orthorhombic ordered Hf1.5Zr0.5CN (Pmm2) / r²SCAN / cell volume: 97.58 Å³ / number of atoms in the cell: 8
tetragonal Nb2Ru3In (P4/mmm) / HISS+SOC / cell volume (Z = 1): 93.88 Å³ / volume per atom: 15.65 Å³
orthorhombic Rb2NaAgTiSe4 (C222) / r2SCAN+D3(BJ)-ATM / conventional cell volume (18 atoms): 553.5 Å³
triclinic Ho2CuGe4O12 (P-1) / r2SCAN+rVV10 / unit cell volume: 245.9 Å³ / number of formula units Z: 1
K3Pb4Cl12 (Im-3) / r2SCAN+rVV10 / unit cell volume (38 atoms): 1276 Å³ / volume per atom: 33.58 Å³
rhombohedral InGa5P6 (R3) / GFN1-xTB (tight binding) / unit cell volume (hexagonal axes, Z = 3): 824.3 Å³
TiV6Ga (Amm2) / r²SCAN / unit cell volume: 221.5 Å³ / number of atoms in the cell: 16
tetragonal MoCu6Zn (P4/mmm) / GGA-PBEsol / unit-cell volume: 97.54 Å³ / number of formula units Z: 1
FeCo4ZnGa2 (P4/mmm) / GGA-PBEsol / unit-cell volume (8 atoms): 89.75 Å³
hexagonal AlIn3 (P63/mmc) / r²SCAN / volume of the conventional unit cell: 192.5 Å³ / number of formula units Z: 2 / volume per atom: 24.06 Å³
monoclinic NaSr4F10 (C2/m) / r²SCAN / unit cell volume: 466.8 Å³ / number of atoms in the cell: 30
tetragonal Ba2MnSi2O7I (P4bm) / HSE / unit-cell volume (26 atoms): 415.7 Å³
Ni3V2S6 (P-31m) / r²SCAN / cell volume V: 167.3 Å³ / number of atoms in the cell: 11
orthorhombic TiSiO4 (Fmmm) / SevenNet-0 (machine-learned potential) / unit cell volume (48 atoms): 1034 Å³
trigonal Ba2Ni2Cu (P-3m1) / r²SCAN / unit cell volume: 141.9 Å³ / number of formula units Z: 1
antifluorite Rb2Te (Fm-3m) / WC / unit-cell volume (Z = 4): 602.0 Å³